DFT results

Within r²SCAN, Cu<sub>2</sub>RhHf<sub>3</sub> (space group Cmmm) is found to have a bandgap calculated with spin–orbit coupling (SOC) of 0.00 eV.
IrRu<sub>2</sub>Ni<sub>2</sub> (space group P2<sub>1</sub>/m) was studied in r²SCAN, where its bandgap calculated with spin–orbit coupling (SOC) equals 0.00 eV.
Pt<sub>3</sub>Rh<sub>12</sub>Mn (space group P4/mmm) was studied in r²SCAN, where its bandgap calculated with spin–orbit coupling (SOC) equals 0.00 eV.
Within r²SCAN, LaCu2Au4 (space group I4/mmm) is found to have a bandgap calculated with spin–orbit coupling (SOC) of 0.00 eV.
HgNaSb (space group P6<sub>3</sub>mc) was studied in r2SCAN+rVV10, where its bandgap calculated with spin–orbit coupling (SOC) equals 0.00 eV.
Within HSE06, Cs<sub>2</sub>TeBr (space group Cmcm) is found to have a bandgap calculated with spin–orbit coupling (SOC) of 0.00 eV.
Within HSE06, SrAu<sub>2</sub>N<sub>2</sub>H<sub>6</sub> (space group C2/m) is found to have a bandgap calculated with spin–orbit coupling (SOC) of 0.00 eV.
Within r2SCAN+rVV10, Ni<sub>2</sub>Te<sub>3</sub> (space group R-3m) is found to have a bandgap calculated with spin–orbit coupling (SOC) of 0.00 eV.
Within r²SCAN, InTa<sub>4</sub>SiC<sub>2</sub> (space group P-6m2) is found to have a bandgap calculated with spin–orbit coupling (SOC) of 0.00 eV.
Mo<sub>3</sub>U<sub>2</sub>Ge<sub>4</sub> (space group P2<sub>1</sub>/c) was studied in r²SCAN, where its bandgap calculated with spin–orbit coupling (SOC) equals 0.00 eV.
Within r²SCAN, Pd<sub>14</sub>NiTe (space group Amm2) is found to have a bandgap calculated with spin–orbit coupling (SOC) of 0.00 eV.
Cr2PdAu6 (space group C2/m) was studied in r²SCAN, where its bandgap calculated with spin–orbit coupling (SOC) equals 0.00 eV.
Within HSE06, Au<sub>3</sub>Sb (space group Cmcm) is found to have a bandgap calculated with spin–orbit coupling (SOC) of 0.00 eV.
Within r2SCANh, Ba12Sr4Ti15SnO48 (space group R3m) is found to have a bandgap calculated with spin–orbit coupling (SOC) of 3.64 eV, a density of 5.89 g/cm3 and an energy relative to the most stable decomposition products of 6 meV per atom.
Sn<sub>2</sub>Ga<sub>2</sub>Au<sub>2</sub>Pt (space group C2/m) was studied in r²SCAN, where its bandgap calculated with spin–orbit coupling (SOC) equals 0.00 eV.
A random alloy of HgTe<sub>0.881</sub>S<sub>0.119</sub> (space group P3<sub>2</sub>21) was studied in HSE06, where its bandgap calculated with spin–orbit coupling (SOC) equals 1.04 eV, its calculated E<sub>g</sub>^dir equals 1.28 eV and its calculated bowing parameter b of the energy gap equals 0.40 eV.
Cu<sub>5</sub>Pt<sub>2</sub> (space group C2/c) was studied in r²SCAN, where its bandgap calculated with spin–orbit coupling (SOC) equals 0.00 eV.
SnV<sub>3</sub>C (space group Cmcm) was studied in r²SCAN, where its bandgap calculated with spin–orbit coupling (SOC) equals 0.00 eV.
Within HSE06, a random alloy of CuGa<sub>0.625</sub>Al<sub>0.375</sub>S<sub>2</sub> (space group I-42d) is found to have a bandgap calculated with spin–orbit coupling (SOC) of 2.44 eV and a calculated bowing parameter b of the energy gap of 0.34 eV.
K<sub>8</sub>H<sub>3</sub>Br<sub>4</sub>Cl (space group R-3m) was studied in HSE06, where its bandgap calculated with spin–orbit coupling (SOC) equals 4.88 eV.
TlBi25O39 (space group P1) was studied in HSE06, where its bandgap calculated with spin–orbit coupling (SOC) equals 3.02 eV.
Within r²SCAN, Ti<sub>2</sub>UNa<sub>3</sub>S<sub>6</sub> (space group C2/m) is found to have a bandgap calculated with spin–orbit coupling (SOC) of 0.00 eV.
InCu<sub>2</sub>Te<sub>3</sub> (space group Cc) was studied in HSE06, where its bandgap calculated with spin–orbit coupling (SOC) equals 0.00 eV.
Within r²SCAN, NpCe<sub>3</sub>Ca<sub>2</sub>N<sub>6</sub> (space group C2/m) is found to have a bandgap calculated with spin–orbit coupling (SOC) of 0.00 eV.
Within r²SCAN, PtSrBaO<sub>4</sub> (space group I4mm) is found to have a bandgap calculated with spin–orbit coupling (SOC) of 0.00 eV.
Within HSE06, Sc<sub>6</sub>PtSe<sub>5</sub> (space group C2/m) is found to have a bandgap calculated with spin–orbit coupling (SOC) of 0.00 eV.
Au<sub>2</sub>Sr<sub>3</sub> (space group P4/mbm) was studied in r²SCAN, where its bandgap calculated with spin–orbit coupling (SOC) equals 0.00 eV.
Within HSE06, U<sub>3</sub>NiNa<sub>4</sub>N<sub>8</sub> (space group C2/m) is found to have a bandgap calculated with spin–orbit coupling (SOC) of 2.06 eV.
Within HSE06, InLa<sub>3</sub>K<sub>4</sub>O<sub>8</sub> (space group R-3m) is found to have a bandgap calculated with spin–orbit coupling (SOC) of 3.64 eV.
Within r²SCAN, Sc6Pt2Ga (space group Immm) is found to have a bandgap calculated with spin–orbit coupling (SOC) of 0.00 eV.
A random alloy of Zr<sub>0.25</sub>Hf<sub>0.75</sub>Se<sub>3</sub> (space group P2<sub>1</sub>/m) was studied in HSE06, where its bandgap calculated with spin–orbit coupling (SOC) equals 0.93 eV, its calculated E<sub>g</sub>^dir equals 1.32 eV and its calculated bowing parameter b of the energy gap equals -0.05 eV.
ZrSbSe (space group Immm) was studied in HSE06, where its bandgap calculated with spin–orbit coupling (SOC) equals 0.00 eV.